1. InIr2Ti6 [#12]: r2SCAN meta-GGA 400–700 nm absorption cross section per volume of a sphere in water in the small-particle limit 12 μm²/μm³, 700–1350 nm absorption cross section per volume of a sphere in water in the small-particle limit 3.8 μm²/μm³
2. film of ZnSnSb2 (110) on SnSe (100) [Pnma]: r²SCAN+rVV10 with HSE06 band edges valence band offset E_v(ZnSnSb2) − E_v(SnSe) 0.76 eV, conduction band offset E_c(ZnSnSb2) − E_c(SnSe) 0.14 eV
3. CdHg2SSe2 [#36]: GGA-PBEsol Hill shear modulus 14.65 GPa, E_VRH 40.32 GPa, ν_H 0.376, polycrystalline longitudinal elastic wave velocity v_l 3.219 km s⁻¹, shear sound speed (polycrystalline) 1.436 km s⁻¹, Θ_D (elastic) 160.0 K
4. wurtzite GaN [P63mc], neutral N vacancy, N-rich: r2SCAN meta-GGA formation energy before relaxation 4.05 eV
5. ZrSiSe (001)/Pt2Ge3 (100) interface: r²SCAN+rVV10 work per unit area to separate the interface into two free surfaces 0.91 J/m^2, smallest cross-interface atomic separation 2.62 Å, interfacial contact potential 0.25 eV
6. AgCdPtZn [#99], in the PtAuAgZn lattice: AM05 (remark: doubtful) mean Fermi velocity ⟨v_F⟩ 8.354 10⁵ m/s
7. Ba2La2MnO12W2 [#166]: r²SCAN+SOC m_orb(Mn) for M ∥ a 0.011 μ_B, m_orb(W) for M ∥ a -0.005 μ_B
8. LaGdZn6Si3 [P-6]: r2SCAN meta-GGA unsigned quadrupole coupling constant (QCC) of Gd 107 MHz, highest nuclear quadrupole resonance frequency of gadolinium 53.7 MHz, V_zz at the Si nucleus 1.09 ×10²¹ V/m², asymmetry parameter of the electric field gradient at Si 0.44
9. Zn0.5625Cd0.4375Se/Zn0.0625Cd0.5625Mg0.375Se heterojunction on Zn0.625Cd0.375Se(001): HSE06+SOC conduction band offset E_c(Zn0.0625Cd0.5625Mg0.375Se) − E_c(Zn0.5625Cd0.4375Se) 0.0613 eV, valence band offset E_v(Zn0.5625Cd0.4375Se) − E_v(Zn0.0625Cd0.5625Mg0.375Se) 0.228 eV, calculated bandgap of Zn0.5625Cd0.4375Se 1.80 eV, calculated bandgap of Zn0.0625Cd0.5625Mg0.375Se 2.09 eV
10. KGaO2 [P-3m1]: PET-MAD-S 1.6 (machine-learned potential) minimum optical phonon frequency ω_min at the Γ point (imaginary modes negative) 95.71 1/cm, average κ_L at 300 K 8.393 W/(m·K), κ_L (⊥ c, 300 K) 8.754 W/(m·K), κ_L along the c axis at 300 K 7.671 W/(m·K), average lattice thermal conductivity of the isotopically pure crystal at 300 K 8.447 W/(m·K)
11. Al5Fe6Ti [#12]: r2SCAN meta-GGA slope of ln(magnetic moment) vs. ln(volume) 3.20, modulus of hydrostatic compression 133 GPa
12. a-Na–Si–Al–O (14.6 at.% Na, 14.6 at.% Si, 13.7 at.% Al and 57.1 at.% O): r²SCAN+rVV10 (remark: a learned potential made the glass; this method failed its lab check; its conductivities tend to be low) vibrational thermal conductivity at 100 K in the Allen–Feldman model 0.448 W/(m·K), vibrational thermal conductivity at 150 K in the Allen–Feldman model 0.617 W/(m·K), vibrational thermal conductivity at 200 K in the Allen–Feldman model 0.730 W/(m·K), vibrational thermal conductivity at 250 K in the Allen–Feldman model 0.810 W/(m·K), vibrational thermal conductivity at 400 K in the Allen–Feldman model 0.944 W/(m·K), vibrational thermal conductivity at 500 K in the Allen–Feldman model 0.990 W/(m·K)